BiBaK in F$\bar{4}$3m; PBE; unit cell volume: 595.1 Å³; number of formula units Z: 4; volume per atom: 49.59 Å³
Pa$_3$Te in Pm$\bar{3}$m; r2SCAN; conventional cell volume (4 atoms): 95.40 Å³
TiP in I41md; PBEsol; unit-cell volume: 120.6 Å³; number of formula units Z: 4; volume per atom: 15.08 Å³
BiSbS$_3$ in R3m; r2SCAN+rVV10; volume of the conventional unit cell (hexagonal axes, Z = 3): 379.1 Å³
W$_4$Nb$_2$TaTi in C2/m; PBEsol; unit cell volume: 260.0 Å³; number of atoms in the cell: 16
GaZnPdBa in Cm; optPBE-vdW; unit cell volume: 202.1 Å³; number of atoms in the cell: 8
HgCd$_2$MgO$_4$ in R3m; PBEsol; unit-cell volume (hexagonal axes): 366.1 Å³; number of formula units Z: 3
Ag2CuSeO4 in P-1; r2SCAN+rVV10; conventional cell volume: 1078 Å³; number of atoms in the cell: 80
SnPbSeTe in R3m; PBEsol; unit cell volume (hexagonal axes): 356.6 Å³; number of atoms in the cell: 12
tiemannite (HgSe); r2SCAN-L; volume of the conventional unit cell (8 atoms): 242.6 Å³; volume per atom: 30.33 Å³
KCuCoSe2 in Cccm; r2SCAN+rVV10; cell volume: 427.6 Å³; number of atoms in the cell: 20; volume per atom: 21.38 Å³
RbCsBr$_2$ in R$\bar{3}$m; LDA; unit-cell volume (hexagonal axes): 479.6 Å³; number of formula units Z: 3
LiOH in P4/nmm; SevenNet-l3i5+D3(BJ) (machine-learned potential); unit cell volume: 50.19 Å³; number of formula units Z: 2
Rh$_3$Pt in P4/mmm; PBEsol; unit cell volume (Z = 1): 55.51 Å³; volume per atom: 13.88 Å³
Al$_2$RuSr in Cmcm; MACE-MPA-0 (machine-learned potential); cell volume V (16 atoms): 358.5 Å³
Cs4Cl3Br in Pmmm; LDA; volume of the unit cell: 260.2 Å³; number of formula units Z: 1